Calculated properties

According to r²SCAN, T2-molybdenum borosilicide(101) (top layer a half layer of Mo, then B) has a vacuum work function of 4.28 eV.
According to r²SCAN, In3La5Ca(0001) (No. 189) (top layer 2 La, then La3In3) has a vacuum work function of 2.34 eV.
According to r²SCAN, Zn5La(11-21) (No. 191) has a vacuum work function of 3.78 eV.
According to HSE12s+SOC, Mo3W2Nb(010) (No. 65) (9.5 Å film) has a vacuum work function of 3.76 eV.
According to LDA, InTi2N MAX phase(11-20) (4.6 Å film) has a vacuum work function of 3.69 eV.
At the r²SCAN level, VCaGe3(11-20) (No. 194) (6.1 Å film) (remark: doubtful: the cells may be in different spin or electronic states, so their differences needn't come from the stated change) shows a vacuum work function of 4.60 eV.
According to r²SCAN, V2NbB4(112) (No. 71) (top layer B, then VB) has a vacuum work function of 4.65 eV.
According to GGA-PBEsol, stannite-type InZn2CuS4(100) (5.4 Å film) has a vacuum work function of 5.62 eV.
At the r²SCAN level, Ni2Ce3B2N3(103) (No. 139) (top layer Ce, then Ce and Ni) shows a vacuum work function of 2.71 eV.
At the r²SCAN level, Zr3P(112) (No. 63) shows a vacuum work function of 3.76 eV.
According to r²SCAN, the (101) surface of Zr3Te (I-4) (ending in Te over Zr) has a vacuum work function of 3.58 eV.
At the r²SCAN level, In2ZnRh4Y(001) (No. 123) (top layer a half layer of Rh, then ZnIn) shows a vacuum work function of 4.01 eV.
According to r²SCAN, Re2N(10-11) (No. 194) (top layer Re, then Re) has a vacuum work function of 5.17 eV.
At the r²SCAN level, Lu5SbTe5(101) (No. 12) shows a vacuum work function of 3.42 eV.
At the r²SCAN level, Heusler GaZrNi2(100) (top layer ZrGa, then 2 Ni) shows a vacuum work function of 3.70 eV.
According to r²SCAN, C15 Ni2Hf(110) (No. 227) (top layer a half layer of Ni, then HfNi) has a vacuum work function of 4.14 eV.
According to r²SCAN, Ho3Te2(013) (No. 62) has a vacuum work function of 3.12 eV.
According to r²SCAN, Ru2HoSiC(001) (No. 63) (top layer a half layer of HoSi, then Ru) has a vacuum work function of 3.39 eV.
At the r²SCAN level, Tl2Sc6O(311) (No. 225) shows a vacuum work function of 3.50 eV.
According to LDA, the (11-20) surface of BaCuBi (P-6m2) (11.6 Å film) has a vacuum work function of 3.49 eV.
At the r²SCAN level, AuAg3Ca2(20-1) (No. 8) (top layer Au, then CaAg) shows a vacuum work function of 3.56 eV.
At the r2SCAN+rVV10 level, Bi4Au3La3(100) (No. 220) (top layer 2 Bi, then La2Au2) shows a vacuum work function of 3.87 eV.
According to r²SCAN, Ta3Sc2Ge4(011) (No. 14) has a vacuum work function of 4.21 eV.
At the r2SCAN+rVV10 level, Bi2AuLa(001) (No. 129) (top layer La, then Bi) shows a vacuum work function of 3.05 eV.
According to r²SCAN, Ba2F5(010) (No. 72) (top layer a half layer of F, then F and Ba) has a vacuum work function of 8.10 eV.
According to r²SCAN, the (121) surface of Sc6Au5 (Immm) has a vacuum work function of 3.41 eV.
According to r²SCAN, the (100) surface of ZrTiAs2Te2 (Imm2) (7.2 Å film) has a vacuum work function of 4.62 eV.
According to r²SCAN, the (001) surface of Pt3Al (I4/mcm) (ending in 2 Pt over PtAl) has a vacuum work function of 5.14 eV.
At the r²SCAN level, the (211) surface of L12 TiPd3 (Pm-3m) shows a vacuum work function of 4.52 eV.
At the r²SCAN level, IrTaAs(110) (No. 62) shows a vacuum work function of 4.77 eV.
According to r²SCAN, δ′-niobium nitride(10-11) (top layer a half layer of N, then Nb) has a vacuum work function of 3.72 eV. Experimentally, NbN (phase not stated) has a work function of 3.92 eV.
At the r2SCAN+rVV10 level, the (110) face of Bi (bismuth) (No. 12) (top layer Bi, then Bi) shows a vacuum work function of 4.13 eV. Measurements on Bi (R-3m) find a work function of 4.22 eV (photoelectric).